{"compound": "AcRhO₃", "space_group": "No. 221", "method": "r2SCAN", "remark": "the crystal is unstable", "O₂ release energy [eV per molecule]": 2.98}